First-principles data

We ran MACE-MPA-0 (machine-learned potential) on Ba2YInAg2S2Se4 [C2/m, monoclinic] and found that its θD from the mean sound velocity is 209.3 K.
We ran r²SCAN on melt-quenched amorphous SiTaAlON (21.5 at.% Si, 11.3 at.% Ta, 2.5 at.% Al, 44 at.% O and 20.7 at.% N) (remark: a learned potential made the glass) and found that its E_form is -2.230 eV/atom.
We ran r²SCAN+rVV10 and r²SCAN on BaSrAuSb [F-43m] (remark: signs depend on the cell's orientation) and found that its piezoelectric matrix element e14 (stress-charge form) is 0.09 C/m².
We ran HSE06 on a Ca vacancy (V(Ca)) in dicalcium aluminate [Fmmm, orthorhombic] and found that its double acceptor level (−1/−2) above Ev is 0.74 eV and its double acceptor level (−1/−2) below Ec is 4.42 eV.